monoclinic C7H5ONS (P2_1) by r²SCAN+rVV10 => m_e* at 3° from a 3.4 m_0, effective mass of electrons along the crystallographic b axis 7.1 m_0, electron effective mass at 3° from c* 7.8 m_0
HfZr2Ir2Cu (C2/m) by SevenNet-0 (machine-learned potential) (remark: doubtful: it relaxed to a cell whose proportions differ from the given one's by over 8%) => bulk modulus B_0 151 GPa
K2Ag2TiSe4 (C222) by r²SCAN => volume per atom 28 Å³/atom
monoclinic lanthanum(III) tungstate (C2/c) by HSE => calculated minimum direct energy gap 5.47 eV, calculated band-gap energy (incl. SOC) 5.36 eV, mass density 6.50 g/cc, decomposition energy (negative if stable) -19 meV/atom [measured: density 6570 kg/m³]